Crystal	Space group	System	Functional	Remark	Barrier to splitting gaseous N2 in r2SCAN [eV]
MgHfB4	P6/mmm	(10-12) surface	DFT (r2SCAN)	on (10−12), nearest to B	0.29